DFT results

formula, space group, method, result
gamma-In2Se3, -, r2SCAN+rVV10, spontaneous electric polarisation (Ps) 20.4 μC cm⁻²; switching energy barrier ΔE (upper limit) 10.7 meV/atom; polar well depth ΔE per atom (upper bound) 10.7 meV/atom; upper bound on the theoretical polarization switching field 4.6 MV/cm; excess energy of the non-polar reference phase over the polar crystal 10.7 meV/atom
Co2Mn3O8, No. 31, r2SCAN+U, spontaneous electric polarisation (Ps) 14.7 μC cm⁻²; switching energy barrier ΔE (upper limit) 19.8 meV/atom